Calculated properties

Ag3MgF6 in P2_1/c was studied in r2SCAN shifted to the HSE06 gap, where its calculated onset above band gap equals 0.06 eV, its onset of direct absorption at 10 per μm equals 1.67 eV, its direct absorption at 589 nm equals 26 per μm and its efficiency of an ideal solar cell 0.5 μm thick by direct absorption equals 25.7 %. Within DFT-PBEsol, NbAuZn2 in Cmmm is found to have a calculated band gap of 0.00 eV. GdTbO2Br2 in P4mm was studied in DFT-HSE06 (remark: 4f levels left out), where its calculated least direct gap equals 5.57 eV. C5A3 (Ca5Al6O14) (at 600 K) was studied in DFT-r2SCAN, where its cubic forces at classical thermal displacements percent of harmonic equals 21, its four phonon percent of heat carrying phonons scattering equals 16 and its tunnelling percent of conductivity equals 53.